DFT results

Crystal	Symmetry	Functional	Unit cell volume [Å³]	Number of atoms in the cell
tetragonal Li2CaBi2	I4/mmm	r²SCAN+rVV10	256.9	10